## RuIr8(NH3)2(AsS)8(S2) in P2_1/c, monoclinic
rev-vdW-DF2 results
energy per unit area required to peel a layer from the bulk: 17.9 meV Å⁻²